Calculated properties

r²SCAN predicts that weberite-type Na₂ZnAlF₇ has a mean Bader basin volume V_Bader of Na of 9.0 Å^3, a mean Bader basin volume V_Bader of Zn of 8.2 Å^3, a mean Bader basin volume V_Bader of Al of 3.0 Å^3 and a mean Bader basin volume V_Bader of F of 14.5 Å^3.
r²SCAN predicts that BaCu₆Sn₂ (space group P4/mmm) has a mean Bader basin volume V_Bader of Ba of 26.5 Å^3, a mean Bader basin volume V_Bader of Cu of 14.3 Å^3 and a mean Bader basin volume V_Bader of Sn of 26.9 Å^3.
r²SCAN predicts that PtCu₄Au₂ (space group I4/mmm) has a mean Bader basin volume V_Bader of Pt of 17.6 Å^3, a mean Bader basin volume V_Bader of Cu of 12.3 Å^3 and a mean Bader basin volume V_Bader of Au of 19.7 Å^3.
r²SCAN predicts that SrIr2O6 (space group P-31m) has a mean Bader basin volume V_Bader of Sr of 17.8 Å^3, a mean Bader basin volume V_Bader of Ir of 11.8 Å^3 and a mean Bader basin volume V_Bader of O of 14.2 Å^3.
r²SCAN predicts that Y4Ga2S (space group C2/m) has a mean Bader basin volume V_Bader of Y of 19.4 Å^3, a mean Bader basin volume V_Bader of Ga of 33.8 Å^3 and a mean Bader basin volume V_Bader of S of 27.3 Å^3.
r²SCAN predicts that CaZrFe₂Si₂C (space group Cm) has a mean Bader basin volume V_Bader of Ca of 12.0 Å^3, a mean Bader basin volume V_Bader of Zr of 14.5 Å^3, a mean Bader basin volume V_Bader of Fe of 13.2 Å^3, a mean Bader basin volume V_Bader of Si of 18.7 Å^3 and a mean Bader basin volume V_Bader of C of 13.1 Å^3.
r²SCAN predicts that Ba₃In₉Sn₂ (space group Immm) has a mean Bader basin volume V_Bader of Ba of 29.1 Å^3, a mean Bader basin volume V_Bader of In of 30.2 Å^3 and a mean Bader basin volume V_Bader of Sn of 33.2 Å^3.
r²SCAN gives Fe₃IrPt₆ (space group P2₁/m) a mean Bader basin volume V_Bader of Fe of 9.9 Å^3, a mean Bader basin volume V_Bader of Ir of 15.2 Å^3 and a mean Bader basin volume V_Bader of Pt of 16.6 Å^3.
r²SCAN+U gives Co(SO₄)₂ (space group P1) a mean Bader basin volume V_Bader of Co of 7.7 Å^3, a mean Bader basin volume V_Bader of S of 3.5 Å^3 and a mean Bader basin volume V_Bader of O of 15.2 Å^3.
r²SCAN predicts that Nb₂V₄Ga₃N₃ (space group C2/c) has a mean Bader basin volume V_Bader of Nb of 14.4 Å^3, a mean Bader basin volume V_Bader of V of 9.4 Å^3, a mean Bader basin volume V_Bader of Ga of 16.9 Å^3 and a mean Bader basin volume V_Bader of N of 9.8 Å^3.
r²SCAN predicts that ordered Mg₀.₅Cd₀.₅GeP₂ (space group I4̄) has a mean Bader basin volume V_Bader of Mg of 6.8 Å^3, a mean Bader basin volume V_Bader of Cd of 21.5 Å^3, a mean Bader basin volume V_Bader of Ge of 16.8 Å^3 and a mean Bader basin volume V_Bader of P of 29.0 Å^3.
r²SCAN gives Cu3Si (space group Fm-3m) a mean Bader basin volume V_Bader of Cu of 11.1 Å^3 and a mean Bader basin volume V_Bader of Si of 13.5 Å^3.